Computed values

As-Se glass (49 at.% Se, balance As) | r²SCAN+D3 (remark: a learned potential made the glass) | formation energy: -0.009 eV/atom
Sr2RhPdAl6 in R-3m, no. 166 | r2SCAN | plasma frequency: 2.61 eV | rms Fermi velocity: 3.77 ×10⁵ m/s | resistivity times mean free path: 29.0 ×10⁻¹⁶ Ω m² | lowest plasma frequency: 2.51 eV | highest plasma frequency: 2.79 eV | resistivity times mean free path along best axis: 25.8 ×10⁻¹⁶ Ω m²
LaEu3Si4 in Pmm2, no. 25 | r2SCAN | nearest neighbours (Si–Si): 2.45 Å | nearest neighbours (Eu–Si): 3.13 Å | nearest neighbours (La–Si): 3.14 Å
Au2ZnSnS3Se in P1, no. 1 | r2SCAN | formation energy: -0.36 eV per atom
Ba2Zn2AsSbF2 in P4mm, no. 99, substitutional gallium on the zinc site, 1 in 8 | BEEF-vdW (remark: doubtful: it includes the strain energy of another functional's geometry) | substitution energy: 0.22 eV
Sr4OBr6 in P63mc | r²SCAN+rVV10 | highest phonon frequency: 396 cm-1 | highest longitudinal phonon frequency at gamma: 396 cm-1 | mean phonon frequency: 126 cm-1 | Debye temperature of the mean phonon frequency: 242 K | widest phonon gap: 161 cm-1 | zero point energy: 23.5 meV/atom
C4H16Cl2CuN4O8 in P-1, no. 2 | r²SCAN+U+rVV10 | magnetic moment: 0.03 μB per atom
Bi2O2(SeO4) in Ccce, no. 68, substitutional vanadium on the bismuth site | HSE06 | transition level above valence band (+2/0): 1.30 eV | transition level below conduction band (+2/0): 2.23 eV | transition level above valence band (0/-1): 2.21 eV | transition level below conduction band (0/-1): 1.32 eV | transition level above valence band (-1/-2): 2.28 eV | transition level below conduction band (-1/-2): 1.25 eV
Bi6MnTe10 in R-3m, no. 166 | r²SCAN+rVV10 | effective density of valence states at 300 K: 5.1e+18 per cm³ | distance to the next valence band of its spin: 0.00 eV | distance to the valence top of the other spin: 0.02 eV
La3IrAg2 in Cmmm, no. 65 | r2SCAN | density: 8.81 g/cm³
Rb2MgH3F in Immm, no. 71 | r2SCAN | field gradient Vzz (Rb): 0.88 ×10²¹ V/m² | field gradient's asymmetry (Rb): 0.63 | quadrupole coupling size (Rb): 2.83 MHz | highest NQR line (Rb): 1.50 MHz | field gradient Vzz (Mg): -1.16 ×10²¹ V/m² | field gradient's asymmetry (Mg): 0.04
Ca3Ga2Ge2 in Immm, no. 71, (010) surface, 11.1 Å film | LDA | work function: 3.51 eV